MgPdO3 [R3c] by DFT (r2SCAN) → absolute value of eQV_zz/h at the oxygen nucleus 8.75 MHz, highest ν_NQR(O) 2.40 MHz
NbVP [Pnma] by DFT (r2SCAN) → rate of change of the top mode's frequency with pressure 3.3 cm-1/GPa, mode Grüneisen parameter γ(ω_max) 1.66, lowest Grüneisen parameter among modes from 50 cm-1 upward 1.61, K0 226 GPa